DFT results

| crystal | space group | functional | magnetic moment per atom [μB/atom] |
|---|---|---|---|
| La-Rh-Sn compound LaRhSn | P-62m | r2SCAN+rVV10 | 0.00 |